First-principles data

Calculations on Fe3MnSiO7 in P63 with PBE+U yield a magnetic moment of 0.00 μB per formula unit.
Calculations on YScSe2 in R3m with r2SCAN yield a total magnetic moment per formula unit of 0.00 μB.